Calculated properties

Crystal	Space group	Case	Theory	Result
CaIrIn	Pnma	-	r2SCAN	energy above the hull (EAH) 39 meV per atom; E_coh per atom 4.40 eV per atom; total DOS at the Fermi energy 0.45 per eV per atom; Sommerfeld parameter γ from the bare DOS at EF 3.21 mJ/(mol K²); density 8.81 g/cm3; formation energy with SOC -0.505 eV per atom
BaSn₃O₄	P-62c	-	r2SCAN	vibrational entropy at 50 K 29.6 J/(mol K); vibrational entropy at 100 K 82.4 J/(mol K); vibrational entropy at 200 K 168.8 J/(mol K); vibrational entropy at 298 K 233.6 J/(mol K); vibrational entropy at 600 K 360.8 J/(mol K); vibrational entropy at 1000 K 460.0 J/(mol K)
Cr₂MnPt₉	P4/mmm	-	r2SCAN	energy above the hull (EAH) 0.0 meV per atom; E_coh per atom 5.51 eV per atom; total DOS at the Fermi energy 0.95 per eV per atom; Sommerfeld parameter γ from the bare DOS at EF 26.9 mJ/(mol K²); density 17.81 g/cm3; formation energy with SOC -0.378 eV per atom
Zr6GaBi2	P-62m	-	r2SCAN	energy above the hull (EAH) 0.0 meV per atom; E_coh per atom 5.15 eV per atom; total DOS at the Fermi energy 0.33 per eV per atom; Sommerfeld parameter γ from the bare DOS at EF 7.02 mJ/(mol K²); density 8.36 g/cm3; formation energy with SOC -0.510 eV per atom
La₁₂Ni₆Ga	Im-3	-	r2SCAN	energy above the hull (EAH) 0.0 meV per atom; E_coh per atom 4.37 eV per atom; total DOS at the Fermi energy 0.96 per eV per atom; Sommerfeld parameter γ from the bare DOS at EF 42.8 mJ/(mol K²); density 6.62 g/cm3
Ce₂Ni₃CuSi₄	P-4m2	-	r2SCAN	energy above the hull (EAH) 3 meV per atom; E_coh per atom 5.22 eV per atom; total DOS at the Fermi energy 0.60 per eV per atom; Sommerfeld parameter γ from the bare DOS at EF 14.1 mJ/(mol K²); density 6.80 g/cm3
ScHf₃Mn₈	Cm	-	r2SCAN	energy above the hull (EAH) 36 meV per atom; E_coh per atom 4.22 eV per atom; total DOS at the Fermi energy 0.64 per eV per atom; Sommerfeld parameter γ from the bare DOS at EF 18.2 mJ/(mol K²); density 8.78 g/cm3; formation energy with SOC -0.145 eV per atom
C₆H₄N₁₀S₂Zn	C2/c	-	r²SCAN+rVV10	molar heat capacity at constant volume at 50 K 76 J/(mol K); molar heat capacity at constant volume at 100 K 145 J/(mol K); molar heat capacity at constant volume at 200 K 223 J/(mol K); molar heat capacity at constant volume at 298 K 285 J/(mol K); molar heat capacity at constant volume at 600 K 414 J/(mol K); molar heat capacity at constant volume at 1000 K 488 J/(mol K)
La₂PdAu₃Sn₄	P-4m2	-	r2SCAN	energy above the hull (EAH) 20 meV per atom; E_coh per atom 4.24 eV per atom; total DOS at the Fermi energy 0.43 per eV per atom; Sommerfeld parameter γ from the bare DOS at EF 10.0 mJ/(mol K²); density 10 g/cm3; formation energy with SOC -0.723 eV per atom
Ba₃Zn₂Al₄	P-6m2	-	r2SCAN	energy above the hull (EAH) 60 meV per atom; E_coh per atom 2.83 eV per atom; total DOS at the Fermi energy 0.54 per eV per atom; Sommerfeld parameter γ from the bare DOS at EF 11.43 mJ/(mol K²); density 3.92 g/cm3
Cu₅Ag	Cmmm	-	r2SCAN	energy above the hull (EAH) 72 meV per atom; E_coh per atom 3.65 eV per atom; total DOS at the Fermi energy 0.30 per eV per atom; Sommerfeld parameter γ from the bare DOS at EF 4.20 mJ/(mol K²); density 9.47 g/cm3
W₅Rh	P4/mmm	on the lattice of Cr5Rh	PBEsol+DMFT	electronic specific-heat coefficient γ 10.278 mJ/(mol K²)